{"formula": "Ba2PdGe", "sg": "Amm2", "xc": "DFT-r2SCAN", "DOS at the Fermi level [per eV per atom]": 0.40}
{"formula": "Zr2Ir2Au", "sg": "P4/mbm", "xc": "DFT-r2SCAN", "DOS at the Fermi level [per eV per atom]": 0.53}
{"formula": "Ca2Ag4In5", "sg": "Immm", "xc": "DFT-r2SCAN", "DOS at the Fermi level [per eV per atom]": 0.34}
{"formula": "BaAu2In", "sg": "P6_3/mmc", "xc": "DFT-r2SCAN", "DOS at the Fermi level [per eV per atom]": 0.51}
{"formula": "La2RhPt3Al4", "sg": "P-4m2", "xc": "DFT-r2SCAN", "DOS at the Fermi level [per eV per atom]": 0.64}
{"formula": "MnNi14Sb", "sg": "P4/mmm", "xc": "DFT-r2SCAN", "DOS at the Fermi level [per eV per atom]": 1.18}
{"formula": "Ca2Pt3AuGe4", "sg": "P-4m2", "xc": "DFT-r2SCAN", "DOS at the Fermi level [per eV per atom]": 0.37}
{"formula": "Y3CoCu", "sg": "C2/m", "xc": "DFT-r2SCAN", "DOS at the Fermi level [per eV per atom]": 0.85}
{"formula": "Ba2Pt3Zn5", "sg": "Ibam", "xc": "DFT-r2SCAN", "DOS at the Fermi level [per eV per atom]": 0.37}
{"formula": "NbFeAl2", "sg": "P4/mmm", "xc": "DFT-r2SCAN", "DOS at the Fermi level [per eV per atom]": 0.48}
{"formula": "Sr2Mg3In4", "sg": "Cmce", "xc": "DFT-r2SCAN", "DOS at the Fermi level [per eV per atom]": 0.52}
{"formula": "Ni2PdNpO8", "sg": "Cmmm", "xc": "r²SCAN+U", "DOS at the Fermi level [per eV per atom]": 0.16}
{"formula": "MgAg4Sb2", "sg": "R-3m", "xc": "DFT-r2SCAN", "DOS at the Fermi level [per eV per atom]": 0.21}
{"formula": "Mg2Au2SbAs", "sg": "Pm", "xc": "DFT-r2SCAN", "DOS at the Fermi level [per eV per atom]": 0.12}
{"formula": "CaMg2Au4", "sg": "Immm", "xc": "DFT-r2SCAN", "DOS at the Fermi level [per eV per atom]": 0.29}
{"formula": "Ca2MgAu2In3", "sg": "Cm", "xc": "DFT-r2SCAN", "DOS at the Fermi level [per eV per atom]": 0.34}